{"formula": "SrCaO4", "sg": "C2", "case": "-1.5% biaxial strain in the (001) plane", "xc": "PBEsol", "volume [Å³/atom]": 13.5}
{"formula": "Cs4PbSi3", "sg": "P-43n", "xc": "HSE06", "volume [Å³/atom]": 42.8}
{"formula": "Na2PdF3Br", "sg": "Amm2", "xc": "SevenNet-0 (machine-learned potential)", "volume [Å³/atom]": 16.7}
{"formula": "TaV2Si6", "sg": "C222", "xc": "PBEsol", "volume [Å³/atom]": 13.1}
{"formula": "CaNi2Ge2", "sg": "I4/mmm", "xc": "r²SCAN+rVV10", "volume [Å³/atom]": 16.2}
{"formula": "CaNiCuGa", "sg": "R3m", "xc": "r²SCAN", "volume [Å³/atom]": 18.3}
{"formula": "CdInGeAsSeCl2", "sg": "P-3m1", "xc": "r²SCAN", "volume [Å³/atom]": 27.4}
{"formula": "Hg5Se4Te", "sg": "R3m", "case": "-3% biaxial strain in the (0001) plane", "xc": "Stillinger-Weber (force field)", "volume [Å³/atom]": 28.2}